DFT results

K2Ag(CO3)2 (No. 12) was studied in r2SCAN, where its theoretical band gap equals 0.5 eV.

Mg2FeNi5B2 (No. 127) was studied in r2SCAN, where its nearest neighbours (Ni–B) equals 2.03 Å, its nearest neighbours (Mg–B) equals 2.47 Å and its nearest neighbours (Fe–Ni) equals 2.48 Å.